hexagonal Mg3 Nd1 Pt2 (No. 191), partner: Mg(0001), face: (0 0 1)
functional: r2SCAN+rVV10
r2SCAN+rVV10 work of adhesion Wad with Mg(0001): 2.30 J/m2